## Ba<sub>2</sub>LaSbO<sub>6</sub> (R-3, no. 148), N on the O site
r2SCAN with HSE06 band edges results
(3+/2+) triple donor level below the conduction band: 5.31 eV
(2+/0) transition level above the valence band: 1.59 eV
(2+/0) transition level below the conduction band: 4.26 eV
(0/-) acceptor level above the valence band: 2.30 eV
(0/-) acceptor level below the conduction band: 3.56 eV

## MgSnN2 (Pna21), Sn on Mg's site
r2SCAN with HSE06 band edges results
remark: further charges may be stable
(2+/+) double donor level below the conduction band: 0.12 eV
(+/0) donor level above the valence band: 2.24 eV
(+/0) donor level below the conduction band: 0.03 eV